Mo2 Se4 Tc1 in P-1 was studied in r2SCAN meta-GGA, where its plasma frequency ωp equals 0.68 eV, its root-mean-square Fermi velocity equals 1.93 ×10⁵ m/s, its λ × ρ0 equals 243 ×10⁻¹⁶ Ω m², its ωp,min equals 0.31 eV, its largest principal value of ωp equals 1.05 eV and its ρλ along the most favorable axis equals 112 ×10⁻¹⁶ Ω m².
Within HSE06 hybrid DFT, Ga2 Po1 Se2 in I41md is found to have a calculated energy band gap of 2.13 eV.
O3 Si1 Zn1 in Cmme was studied in r2SCAN+U, scaled to measurement, where its Mn²⁺ emission energy (r2SCAN+U) equals 2.04 eV.
Ca1 Ge1 Ni1 Si1 in Cmcm was studied in r2SCAN meta-GGA, where its worst-axis resistivity scaling figure of merit ρ0 × λ equals 20.5 ×10⁻¹⁶ Ω m².
Au1 I6 Pu1 in P-1 was studied in r2SCAN+rVV10, where its mean Bader charge on gold atoms equals 0.13 e, its mean Bader charge on plutonium atoms equals 1.77 e and its mean Bader charge on iodine atoms equals -0.32 e.
As1 Y1 Zr1 in I4/mmm was studied in r2SCAN meta-GGA, where its N(EF) equals 0.80 per eV per atom.
Within r2SCAN+U shifted to the HSE06 gap, Co3 Na3 Ni1 O8 in R-3m is found to have a calculated excess of the optical onset over the energy gap of 0.04 eV, a threshold energy for direct absorption of 10 per micrometer of 2.90 eV, a direct absorption coefficient at 589 nm of 0.00 per μm and an ideal solar conversion efficiency of a 0.5 micron thick PV cell without phonon-assisted absorption of 9.2 %.
Within r2SCAN+rVV10, Ca1 Mg1 Rb2 Sb2 in P-4m2 is found to have a conduction-band density-of-states effective mass of 0.20 m_0, a 300 K effective density of conduction-band states NC of 2.2e+18 per cm³, an energy separation between the two lowest conduction bands of 0.56 eV, an effective mass of a hole (m*h) of 1.7 m_0, a hole DOS effective mass of 5.2 m_0 and a VB effective density of states at 300 K of 3e+20 per cm³.
Within r2SCAN meta-GGA, Ba2 Nb5 O9 in P4/mmm (for T = 600 K) (remark: metallic, and in good metals electrons carry most of the heat; by r2SCAN, their part is 31 W/(m K) at 300 K; the lattice part leaves out scattering by electrons, so may be too high) is found to have a lattice thermal conductivity along the a axis of 5.5 W/(m·K), a lattice thermal conductivity along the b axis of 5.5 W/(m·K) and a LTC along the c-axis of 2.9 W/(m·K).
Within HSE12s, the (100) surface of Al2MoO6 in P42/mnm (9.0 Å film) is found to have a surface electron affinity χ of 6.61 eV.
Within r2SCAN+rVV10, P2 S6 Sn1 in R3 (for T = 300 K) is found to have a third-order force as a percentage of the second-order force for classical thermal displacements of 16, a 4ph percentage of the scattering rate of heat-carrying modes of 7 and an off-diagonal contribution to lattice thermal conductivity in percent of 1.
A self-trapped electron in InSiS3 in C2/m was studied in r2SCAN+rVV10 (remark: no self-trapped carrier was found), where its stabilisation energy of the self-trapped state equals 0.00 eV.
BaSrPdAg in Amm2 (-1% biaxial strain in the (001) plane) was studied in HSE06 hybrid DFT, where its lowest Γ-point phonon frequency excluding acoustic modes (imaginary reported as negative) equals 60.52 1/cm.
The (110) surface of Cu3 Fe1 Zr4 in P4/mmm (9.0 Å slab) was studied in DFT (PBEsol), where its WF equals 3.89 eV.
Cu3 S1 Se3 Sn1 in Cm was studied in r2SCAN meta-GGA, where its copper 3d density of states at the Fermi energy per eV per copper atom equals 0.54, its tin 5s density of states at the Fermi energy per eV per tin atom equals 0.013, its tin 5p density of states at the Fermi energy per eV per tin atom equals 0.049, its selenium 4p density of states at the Fermi energy per eV per selenium atom equals 0.54 and its sulfur 3p density of states at the Fermi energy per eV per sulfur atom equals 0.38.
cubic TiC was studied in r2SCAN meta-GGA, where its dν/dP of the highest-wavenumber mode equals 3.9 cm-1/GPa, its γi of the highest-frequency mode equals 2.02, its lowest Grüneisen parameter among modes from 50 cm-1 upward equals 2.02 and its B0 equals 263 GPa. Measurements on it find a bulk modulus of 242 GPa (rock-salt).
Hf3 N2 in R-3m (fixed Ti3N2 cell) was studied in HSE06 hybrid DFT, where its density of states N(E) averaged over approximately EF ± 0.2 eV equals 0.235 states/eV per atom.
B3 Nb2 in Imm2 (fixed W2B3 cell) was studied in r2SCAN meta-GGA, where its mean distance to the closest neighbouring atom equals 1.961 Å and its average first-shell bond length around the Nb site equals 2.327 Å.
LiBa2BrO6 in P-3m1 was studied in r2SCAN meta-GGA, where its ρ equals 5.54 g/cm³ and its cohesive energy equals 3.95 eV atom⁻¹.
Within r2SCAN+rVV10, Ga2 Se4 Sr1 in I422 is found to have an energy above the convex hull of 20 meV per atom, a cohesive energy of 3.90 eV atom⁻¹ and a ρ of 4.88 g/cm³.
Within DFT (PBEsol), Cd2 In1 Li1 Se2 Te2 in Fmm2 (remark: doubtful) is found to have a mean high-frequency relative permittivity of 7.576 and a mean long-wavelength refractive index of 2.752.
C5H9NO2 in P212121 was studied in r2SCAN+rVV10 shifted to the HSE06 gap, where its static index of refraction (electronic only) equals 1.58, its electronic dielectric constant equals 2.50, its index of refraction n for 589 nm light equals 1.59, its birefringence in the long-wavelength limit equals 0.045, its 589 nm birefringence equals 0.047 and its Abbe coefficient equals 64.
N on O's site in ε-Ag2V4O11 in C2/m (site 4i at 0.32 0 0.36, in equilibrium with the phases into which the crystal would decompose) was studied in r2SCAN with HSE06 band edges (remark: further charges may be stable), where its E_form (EF at midgap) equals 3.84 eV.
Within r2SCAN meta-GGA, Ti4C3N in R-3m is found to have a temperature coefficient of resistivity at 300 K of 0.52 % per K, an electrical resistivity at 77 K of 0.58 μΩ cm, a 8 nm wire resistivity at 300 K along the best of three axes of 30 μΩ cm, an electronic mean free path λ at T = 300 K weighted by contribution to the current of 13 nm, a transport relaxation time τtr (Drude model, 300 K) of 18 fs and an electronic heat conductivity λe at 300 K by the Wiedemann–Franz–Lorenz law of 53 W/(m·K).